Computed values

Calculations on intermetallic Ti2Ir (#139) with r2SCAN+rVV10 yield a volume of the conventional unit cell (Z = 2) of 91.04 Å³.
Calculations on the lithium gold iodide LiAu2I3 (#69) with r2SCAN+rVV10 yield a volume of the conventional unit cell of 757.9 Å³, a number of formula units Z of 4 and a volume per atom of 31.58 Å³.
With HSE06+D3(BJ), we obtain for Ti2SnS2Se4 (#156) a volume of the conventional unit cell of 189.0 Å³, a number of formula units Z of 1 and a volume per atom of 21.00 Å³.
Calculations on columbium carbide (#63) with DFT (PBE) yield a volume of the conventional unit cell of 99.49 Å³ and a number of formula units Z of 4.
With DFT (PBEsol), we obtain for Sc2PS (#123) a volume of the conventional unit cell (Z = 1) of 70.12 Å³.
With DFT (PBEsol), we obtain for the indium aluminum antimonide InAl2Sb3 (#156) a volume of the conventional unit cell of 186.1 Å³ and a number of atoms in the cell of 6.
With HSE06 hybrid DFT, we obtain for the indium aluminum antimonide InAl5Sb6 (#156) a volume of the conventional unit cell (12 atoms) of 363.0 Å³.
With r2SCAN+rVV10, we obtain for intermetallic Ta2RhAl3 (#194) a volume of the conventional unit cell (Z = 2) of 181.4 Å³ and a volume per atom of 15.11 Å³.
Calculations on rock salt yttrium monoarsenide with DFT (PBE) yield a volume of the conventional unit cell of 197.8 Å³, a number of atoms in the cell of 8 and a volume per atom of 24.72 Å³.
With PET-OMAD-S (machine-learned potential), we obtain for tungsten triselenide (#129) a volume of the conventional unit cell (8 atoms) of 259.1 Å³ and a volume per atom of 32.39 Å³.
Calculations on Ca2CN2Cl2 (#12) with N12 yield a volume of the conventional unit cell (Z = 2) of 250.0 Å³.
Calculations on indium monoantimonide with PET-OMAD-S+D3(BJ) (machine-learned potential) yield a volume of the conventional unit cell (Z = 4) of 266.7 Å³ and a volume per atom of 33.34 Å³.